Calculated properties

MgAg2GeSe4 in I-4, -0.8% uniaxial strain along [100]
functional: DFT-HSE06
calculated E_gap: 1.60 eV